Computed values

crystal  symmetry  method  result
La3EuZr4O14  R-3m, rhombohedral  r²SCAN  ab-plane hole mass 7.8 mₑ; m*h,∥c 8.9 mₑ
Rb11O5Br  C2/m, monoclinic  r2SCAN+rVV10  hole effective mass along the a axis 1.2 mₑ; effective hole mass parallel to b 3.9 mₑ
CaMn3O(PO4)3  P21/m, monoclinic  r2SCAN+U  effective hole mass parallel to b 2.4 mₑ; hole effective mass along the a axis 6.6 mₑ
ThHTeI  R3m, rhombohedral  r2SCAN+rVV10  ab-plane hole mass 0.80 mₑ; m*h,∥c 1.9 mₑ
Nb2SiTe4  P-1, triclinic  r2SCAN+rVV10  m* of holes at 3° from the c-axis 0.56 mₑ; hole effective mass at 10° from the normal to the bc plane 1.1 mₑ; mh* (15° from b) 1.5 mₑ
LiCrSnCl6  P-31c  r2SCAN+U  ab-plane hole mass 0.64 mₑ; m*h,∥c 0.61 mₑ
K3(B12H12)Br  R-3m, rhombohedral  r²SCAN  ab-plane hole mass 2.8 mₑ; m*h,∥c 4.8 mₑ
Ca2Fe2N3  C2/m, monoclinic  r²SCAN  effective hole mass parallel to b 1.0 mₑ; hole effective mass along a direction 8° from [101] 1.2 mₑ; m* of holes at 22° from the c-axis 4.3 mₑ
Mg5Ti13O30  Cm, monoclinic  r2SCAN+U  hole effective mass along a direction 20° from [101] 6.1 mₑ; effective hole mass parallel to b 21 mₑ
KGa3Cl8  C2/m  r2SCAN+rVV10  effective hole mass parallel to b 3.3 mₑ; hole effective mass at 17° from the normal to the bc plane 8.3 mₑ; m* of holes at 17° from the c-axis 28 mₑ
Ba4OF6  P42/nmc  r²SCAN  ab-plane hole mass 28 mₑ
BaLa2S4  I-42d, tetragonal  r2SCAN+rVV10  ab-plane hole mass 0.87 mₑ; m*h,∥c 4.6 mₑ